{"compound": "TaSeS", "space_group": "R3m", "method": "r2SCAN+rVV10", "cell volume V (hexagonal axes, Z = 3) [Å³]": 188.0, "volume per atom [Å³]": 20.89}
{"compound": "tetragonal CaIrGeSi2", "space_group": "I4mm, #107", "method": "r2SCAN meta-GGA", "cell volume V (10 atoms) [Å³]": 179.6, "volume per atom [Å³]": 17.96}
{"compound": "monoclinic HfTiS4 (hafnium titanium sulfide)", "space_group": "C2/m, #12", "method": "r2SCAN+rVV10", "cell volume V [Å³]": 250.3, "number of formula units Z": 2}
{"compound": "cubic CsSe2O6", "space_group": "Fd-3m, #227", "method": "MACE-MPA-0 (machine-learned potential)", "cell volume V (72 atoms) [Å³]": 999.8}